Calculated properties

| Compound | Symmetry | Theory | ⟨V_Bader⟩(K) [Å³] | ⟨V_Bader⟩(Pb) [Å³] | ⟨V_Bader⟩(Pu) [Å³] | ⟨V_Bader⟩(S) [Å³] |
|---|---|---|---|---|---|---|
| K2PbPuS4 | P2/m, no. 10 | r2SCAN+rVV10 | 21.3 | 24.6 | 19.4 | 32.6 |